At the r2SCAN level, MnPd2As in Fm-3m, cubic (remark: has imaginary modes) shows a largest imaginary phonon frequency of -28 1/cm and a maximum phonon wavenumber of 194 1/cm.
At the r2SCAN+U level, Sr2CoPtO6 in P-1, triclinic (remark: has imaginary modes) shows a largest imaginary phonon frequency of -44 1/cm.
At the r2SCAN+U level, MnRhAsO6 in P-31c, trigonal (remark: has imaginary modes) shows a largest imaginary phonon frequency of -115 1/cm.
According to r2SCAN, Pb3Ga3Ge2SbO14 in P321, trigonal (remark: has imaginary modes) has a largest imaginary phonon frequency of -32 1/cm and a maximum phonon wavenumber of 838 1/cm.
At the r2SCAN level, Ge2TeSe in R-3m (remark: has imaginary modes) shows a largest imaginary phonon frequency of -119 1/cm.
At the r2SCAN+U level, MgNiCo3O8 in R-3m, rhombohedral (remark: has imaginary modes) shows a largest imaginary phonon frequency of -113 1/cm, a maximum phonon wavenumber of 673 1/cm and a frequency of the highest longitudinal optical (LO) mode at the Γ point of 667 1/cm.
According to r2SCAN+rVV10, (NH4)2CuCl4·2H2O in P42/mnm, tetragonal (remark: has imaginary modes) has a largest imaginary phonon frequency of -37 1/cm, a maximum phonon wavenumber of 3392 1/cm and a frequency of the highest longitudinal optical (LO) mode at the Γ point of 3388 1/cm.
According to r2SCAN+rVV10, BaZnSn2F8 in P-1 (remark: has imaginary modes) has a largest imaginary phonon frequency of -37 1/cm, a maximum phonon wavenumber of 476 1/cm and a frequency of the highest longitudinal optical (LO) mode at the Γ point of 476 1/cm.
At the r2SCAN+U level, Sr3FeTiO7 in I4mm (remark: has imaginary modes) shows a largest imaginary phonon frequency of -416 1/cm.
At the r2SCAN level, Gd3(SeO3)4F in P63mc (remark: has imaginary modes) shows a largest imaginary phonon frequency of -12 1/cm, a maximum phonon wavenumber of 881 1/cm and a frequency of the highest longitudinal optical (LO) mode at the Γ point of 881 1/cm.
At the r2SCAN level, Cs3Y2(NH2)9 in R-3c, rhombohedral (remark: has imaginary modes) shows a largest imaginary phonon frequency of -225 1/cm and a maximum phonon wavenumber of 3555 1/cm.
At the r2SCAN+U level, Sr2YFe2AlO7 in Ima2, orthorhombic (remark: has imaginary modes) shows a largest imaginary phonon frequency of -21 1/cm, a maximum phonon wavenumber of 873 1/cm and a frequency of the highest longitudinal optical (LO) mode at the Γ point of 869 1/cm.
According to r2SCAN+U+rVV10, Co(OH)2 in C2/m (remark: has imaginary modes) has a largest imaginary phonon frequency of -72 1/cm, a maximum phonon wavenumber of 3796 1/cm and a frequency of the highest longitudinal optical (LO) mode at the Γ point of 3796 1/cm.
At the r2SCAN+rVV10 level, HgSnSe in R3m, rhombohedral (remark: has imaginary modes) shows a largest imaginary phonon frequency of -20 1/cm, a maximum phonon wavenumber of 235 1/cm and a frequency of the highest longitudinal optical (LO) mode at the Γ point of 235 1/cm.